First-principles data

| formula | space group | method | result |
|---|---|---|---|
| CaCu(CO3)2 | No. 2 | r2SCAN + SOC | spin magnetisation 0.11 T |
| EuHgSnS4 (europium mercury tin sulfide) | No. 40 | r2SCAN+rVV10 | mean Bader charge (Eu) 1.58 e; mean Bader charge (Hg) 0.58 e; mean Bader charge (Sn) 1.57 e; mean Bader charge (S) -0.94 e |
| Mg5Ni intermetallic | No. 123 | WC | density of states within about 0.2 eV of the Fermi level 0.440 states/eV per atom |
| GaAlB2Sb4 | Pmm2 | evGW0@r2SCAN | computed band gap 0.48 eV |